Ca-Pt-Bi compound CaPt4Bi (space group F-43m)
functional: r²SCAN
energy above the convex hull: 82 meV/atom
E_coh: 5.07 eV/atom
DOS at E_F: 0.79 per eV per atom
bare Sommerfeld coefficient: 11.16 mJ/(mol K²)
mass density: 15.16 g/cm^3
E_form (SOC): -0.497 eV/atom

ullmannite-type PdSbS
functional: r²SCAN
energy above the convex hull: 0.0 meV/atom
E_coh: 3.65 eV/atom
DOS at E_F: 0.35 per eV per atom
bare Sommerfeld coefficient: 2.49 mJ/(mol K²)
mass density: 7.10 g/cm^3
E_form (SOC): -0.442 eV/atom

Li-Mg-Tl compound LiMg2Tl (space group Fm-3m)
functional: r²SCAN
energy above the convex hull: 13 meV/atom
E_coh: 1.92 eV/atom
DOS at E_F: 0.23 per eV per atom
bare Sommerfeld coefficient: 2.16 mJ/(mol K²)
mass density: 5.24 g/cm^3
E_form (SOC): -0.175 eV/atom

La-Cu-In compound La3Cu2In4 (space group C2/m)
functional: r²SCAN
energy above the convex hull: 17 meV/atom
E_coh: 3.76 eV/atom
DOS at E_F: 0.63 per eV per atom
bare Sommerfeld coefficient: 13.50 mJ/(mol K²)
mass density: 7.13 g/cm^3